CuMoO4-III | GW (G₀W₀@r2SCAN) | quasiparticle renormalization factor Z at the VBM: 0.66 | Z factor at the conduction band edge: 0.66
LaCu2O4 (No. 88) | GW (G₀W₀@r2SCAN) | quasiparticle renormalization factor Z at the VBM: 0.66 | Z factor at the conduction band edge: 0.66